Simulation summary

We ran r²SCAN on Nb6FeCo (Pm-3, #200) and found that its E_hull is 64 meV per atom, its E_coh is 5.99 eV/atom, its N(EF) is 0.92 per eV per atom, its Sommerfeld parameter γ from the bare DOS at EF is 17.36 mJ/(mol K²) and its mass density is 8.48 g/cm^3.